Experiment gives CaFe2O4 (Pnma) an ordered moment of 4 μB (for Fe, 4.2 K).
Q: What does r²SCAN give for CaFe$_2$O$_4$ (R$\bar{3}$m, #166)?
A: The maximum magnetic moment on an individual atom is 3.56 μB, the net magnetization is 0.00 T and the energy of the lowest non-ferromagnetic order relative to the ferromagnetic state is -184 meV per magnetic atom.

Q: What does r²SCAN give for GdPtSn (Pnma, #62)?
A: The mean Gd Bader volume is 17.8 Å3, the mean Pt Bader volume is 27.2 Å3 and the mean Sn Bader volume is 21.7 Å3.